First-principles data

Sr2Bi2O2Se3 (C2/m) by r²SCAN shifted to the HSE06 gap+SOC → calculated energy difference ΔE (absorption onset minus band gap) 0.05 eV, absorption threshold for vertical transitions at α = 10 μm⁻¹ 1.95 eV, photovoltaic efficiency limit of a 0.5 μm film from direct optical transitions 31.0 %
rock-salt ZrN (Fm-3m), dilute Cu solute by r²SCAN → change in supercell volume due to one Cu atom -1.2 Å3, solution enthalpy difference (at saturation minus from the element) 0.00 eV
C20H12N2O4Pb (P-1) by r²SCAN+rVV10 → closest H–C contact distance 1.08 angstrom, closest C–O contact distance 1.26 angstrom, closest N–C contact distance 1.32 angstrom, C–C nearest-neighbor distance 1.36 angstrom, closest Pb–O contact distance 2.42 angstrom
CsLiPu2Se4 (Cmcm) by r²SCAN+rVV10 → calculated E_g^dir 0.72 eV, calculated electronic band gap E_g with SOC included 0.63 eV
RbPuSnSe3 (P21/m) by r²SCAN+rVV10 → valence-band effective DOS at 300 K 7.7e+19 per cm³, energy separation to the next valence band of the same spin 0.24 eV, E_VBM − E_VBM(opposite spin) 0.58 eV
Pr3CuSi2 (Pnma) by r²SCAN → K_0 67 GPa
LaNb6Sn5 (R-3m) by r²SCAN → modulus of rigidity (G) 69.9 GPa, Young's modulus E 178 GPa, Poisson ratio (ν) 0.27, ρ 8.33 g/cm3, B 130 GPa
SrAu3Ge (P4/nmm) by r²SCAN → ΔE_f -0.56 eV per atom
HfFeNi6 (P4/mmm), +1% uniaxial strain along [001] by r²SCAN → density of states within about 0.2 eV of the Fermi energy 0.531 states/eV per atom, spin polarisation near the Fermi level -65.08 %, highest spin moment of any atom 3.274 μB
Ba4GeSiS8 (Pmc21) by r²SCAN+rVV10 → modulus of rigidity (G) 16.8 GPa, Young's modulus E 44.2 GPa, Poisson ratio (ν) 0.32, ρ 4.08 g/cm3, B 38.9 GPa, elastic anisotropy index Aᵁ 1.1
ordered Hg0.5Zn0.5S (Pmn21), Hg_i, in the growth that favours it most by r²SCAN with HSE06 band edges (remark: further charges may be stable) → E_f(q = +2, E_F = E_VBM) -0.06 eV, E_f(q = 0, E_F = E_VBM) 2.57 eV
Pb2Hf7O16 (R-3) by r²SCAN (remark: without LO-TO splitting) → top zone-centre optical mode 778 cm⁻¹
Cs2RbK6P3 (Pmmn) by LAK → ΔE_f -0.32 eV per atom
MnAuSn (F-43m) by GGA-PBEsol → EPC constant λ for minority-spin electrons 0.092, minority-spin transport electron-phonon coupling constant 0.093
Ca2NiAs2 (C2/m) by r²SCAN → number of 3d electrons per nickel atom in filled states 9.0, DOS-weighted average of E − E_F over occupied Ni 3d states -1.69 eV, number of 4s electrons per arsenic atom in filled states 1.7, DOS-weighted average of E − E_F over occupied As 4s states -10.76 eV, number of 4p electrons per arsenic atom in filled states 4.4, DOS-weighted average of E − E_F over occupied As 4p states -2.74 eV
ZrTiPt (Imma) by r²SCAN → Ti NQCC (absolute value) 13.1 MHz, highest NQR transition frequency for Ti 2.56 MHz